{"formula": "La₇VO₇Se₅", "sg": "#63", "xc": "r²SCAN", "magnetisation [T]": 0.056}
{"formula": "Pt₃P₇", "sg": "#148", "xc": "r2SCAN+rVV10", "volume [Å³/atom]": 18}
{"formula": "Sr2SnSbS5", "sg": "Cmc21", "xc": "r2SCAN+rVV10", "field gradient Vzz (Sn) [×10²¹ V/m²]": -9.85, "field gradient's asymmetry (Sn)": 0.74, "field gradient Vzz (Sb) [×10²¹ V/m²]": 17.3, "field gradient's asymmetry (Sb)": 0.55, "quadrupole coupling size (Sb) [MHz]": 227, "highest NQR line (Sb) [MHz]": 64.7}
{"formula": "Ag₅PS₄Cl₂", "sg": "#38", "xc": "r²SCAN", "bulk over shear modulus": 5.37, "longitudinal sound speed [km/s]": 3.54, "transverse sound speed [km/s]": 1.37, "mean sound speed [km/s]": 1.55, "Debye temperature [K]": 166, "minimum lattice thermal conductivity [W/(m K)]": 0.45}
{"formula": "SrAu₂Zn", "sg": "#62", "xc": "r²SCAN", "permittivity at 633 nm (ε1)": -4.3, "permittivity at 633 nm (ε2)": 14}
{"formula": "Hf₂VFeAl₂", "sg": "#38", "xc": "r²SCAN", "resistivity times mean free path along worst axis [×10⁻¹⁶ Ω m²]": 28.3, "spin polarisation of current [%]": 30}
{"formula": "Ga₂SnBi₂", "sg": "#127", "xc": "r2SCAN+rVV10", "permittivity at 633 nm (ε1)": -33, "permittivity at 633 nm (ε2)": 30}
{"formula": "SrYMg2Ni8", "sg": "R3m", "xc": "r²SCAN", "magnetisation [T]": 0.13, "spin polarisation at Fermi level [%]": -67}
{"formula": "Hf₃NiAl₃Ge₂", "sg": "#189", "xc": "r²SCAN", "mean Bader charge (Hf) [e]": 1.38, "mean Bader charge (Ni) [e]": -3.31, "mean Bader charge (Al) [e]": 1.28, "mean Bader charge (Ge) [e]": -2.34}
{"formula": "K₃Cr₂VSe₆", "sg": "#12", "xc": "r²SCAN", "nearest neighbours (Cr–Se) [Å]": 2.59, "nearest neighbours (V–Se) [Å]": 2.61, "nearest neighbours (K–Se) [Å]": 3.23}
{"formula": "B20 RuGe", "case": "B atom occupying a Ge lattice site, at the allowed chemical potentials that minimize its formation energy", "xc": "r2SCAN with HSE06 band edges", "formation energy with Fermi level at valence band top (charge 0) [eV]": 1.73, "formation energy with Fermi level at valence band top (charge -1) [eV]": 1.74}
{"formula": "TlLaO₃", "sg": "#185", "xc": "r2SCAN, of the electrons alone, at long wavelengths", "birefringence": 0.071, "refractive index": 2.213}
{"formula": "Sc₅Ru₃", "sg": "#123", "xc": "r²SCAN", "states at the Fermi level [per eV per atom]": 0.47}
{"formula": "WInOCl₄", "sg": "#12", "xc": "rev-vdW-DF2", "formation energy [eV/atom]": -1.3}
{"formula": "monolayer GeS on RuO2(110)", "xc": "r2SCAN+rVV10", "remark": "the sheet didn't stay whole", "unrelaxed work of separation [J/m²]": 1.831, "spacing [Å]": 1.607, "work function of the contact [eV]": 5.475, "change of vacuum level on adding the sheet [eV]": -0.766}
{"formula": "N in place of As at the interface of In0.25Ga0.75As on GaAs(001)", "case": "1.56×10¹⁴ per cm²", "xc": "r²SCAN", "segregation energy (from the interior of GaAs) [eV]": -0.17, "segregation energy (from the interior of In0.25Ga0.75As) [eV]": 0.00, "partition energy (inside In0.25Ga0.75As less inside GaAs) [eV]": -0.17, "shift of the band offsets (In0.25Ga0.75As less GaAs) [eV]": 0.04}